With GGA-PBE, we obtain for Zr2Cu8Be9 in R-3m a conventional cell volume (hexagonal axes) of 633.8 Å³ and a number of atoms in the cell of 57.
With GGA-PBE, we obtain for rock-salt germanium telluride a conventional cell volume of 217.8 Å³ and a number of atoms in the cell of 8.
Calculations on TaNb3Se8 in P2/m with DFT-LDA yield a conventional cell volume of 253.6 Å³, a number of atoms in the cell of 12 and a volume per atom of 21.13 Å³.
With r2SCAN meta-GGA, we obtain for SrLaFeSnO6 in Pc (remark: not the ground state) a conventional cell volume (20 atoms) of 255.8 Å³.
Calculations on SiSn in P-6m2 with GGA-PBEsol yield a conventional cell volume of 107.3 Å³, a number of atoms in the cell of 4 and a volume per atom of 26.84 Å³.
Calculations on sodium niobate in R3m with r2SCAN+rVV10 yield a conventional cell volume (hexagonal axes) of 185.4 Å³ and a number of formula units Z of 3.
Calculations on In2Ga2Se2STe in Cm with rVV10 yield a conventional cell volume of 460.1 Å³, a number of atoms in the cell of 16 and a volume per atom of 28.76 Å³.
Calculations on GeSnO4 in Cmmm with r2SCAN meta-GGA yield a conventional cell volume of 128.6 Å³, a number of atoms in the cell of 12 and a volume per atom of 10.72 Å³.
With r2SCAN meta-GGA, we obtain for HfZrTi6N8 in Amm2 a conventional cell volume of 326.1 Å³, a number of atoms in the cell of 32 and a volume per atom of 10.19 Å³.
Calculations on CaMn2F6 in Immm with r2SCAN+U yield a conventional cell volume (18 atoms) of 218.9 Å³.
With rVV10, we obtain for Sn3Se2Te4 in P-6m2 a conventional cell volume (9 atoms) of 290.7 Å³.
With r2SCAN meta-GGA, we obtain for CaIrGe2 in Immm a conventional cell volume of 619.5 Å³ and a number of formula units Z of 8.
Calculations on Hf2Sn in I4/mcm with PET-OMat-S (machine-learned potential) yield a conventional cell volume (Z = 4) of 268.9 Å³.
Calculations on K2PbClF6 in Fm-3m with PET-OMAD-S (machine-learned potential) yield a conventional cell volume (Z = 4) of 843.7 Å³.
With GAM, we obtain for Sc2SbS in R-3m a conventional cell volume (hexagonal axes, Z = 3) of 257.5 Å³ and a volume per atom of 21.46 Å³.
Calculations on Ga2Al2P3Sb in C2 with r2SCAN meta-GGA yield a conventional cell volume (16 atoms) of 357.3 Å³.
Calculations on TiPdCuIn in F-43m with BEEF-vdW yield a conventional cell volume (16 atoms) of 262.5 Å³.
With PBE+U, we obtain for Gd4S3Br6 in C2/c a conventional cell volume of 1420 Å³ and a number of atoms in the cell of 52.
With DFT-LDA, we obtain for SrLaGe4 in I-4m2 a conventional cell volume of 280.2 Å³, a number of formula units Z of 2 and a volume per atom of 23.35 Å³.
With HSE06 hybrid DFT, we obtain for elpasolite Cs2NaBiF6 a conventional cell volume of 792.0 Å³, a number of atoms in the cell of 40 and a volume per atom of 19.80 Å³.
With GGA-PBEsol, we obtain for Mg2AsBr in P-6m2 a conventional cell volume (4 atoms) of 102.6 Å³.
With r2SCAN meta-GGA, we obtain for Sr3BiGaHf4Ge3O20 in C2 a conventional cell volume of 890.9 Å³ and a number of formula units Z of 2.
With MACE-MPA-0+D3(BJ) (machine-learned potential), we obtain for Pb3ZrTi2O9 in Pm a conventional cell volume (15 atoms) of 203.8 Å³ and a volume per atom of 13.59 Å³.
Calculations on δ′-NbN in P63/mmc with MACE-MPA-0 (machine-learned potential) yield a conventional cell volume of 43.58 Å³ and a number of formula units Z of 2.
With MACE-MPA-0 (machine-learned potential), we obtain for SrCaRu2O6 in I-42m a conventional cell volume of 243.9 Å³, a number of formula units Z of 2 and a volume per atom of 12.19 Å³.
Calculations on YAlSe3 in Pm with r2SCAN+rVV10 yield a conventional cell volume of 309.9 Å³ and a number of atoms in the cell of 10.
With GGA-PBEsol, we obtain for Ti3CuGa3 in C2/m a conventional cell volume of 421.3 Å³ and a number of atoms in the cell of 28.
With PET-OMAD-S (machine-learned potential), we obtain for ZB gallium arsenide a conventional cell volume (Z = 4) of 181.7 Å³.
Calculations on Bi2Sb4SeTe8 in Cm with HSE06+D3 yield a conventional cell volume of 973.8 Å³ and a number of formula units Z of 2.
Calculations on strontium orthostannate in P-62m with r2SCAN meta-GGA yield a conventional cell volume (21 atoms) of 301.6 Å³.
Calculations on K2AgAlH6 in I4/mmm with r2SCAN meta-GGA yield a conventional cell volume (Z = 2) of 251.2 Å³ and a volume per atom of 12.56 Å³.
Calculations on Ag2TcFCl5 in I4mm with SevenNet-0 (machine-learned potential) (remark: doubtful: it relaxed to a cell whose proportions differ from the given one's by over 8%) yield a conventional cell volume (18 atoms) of 490.9 Å³.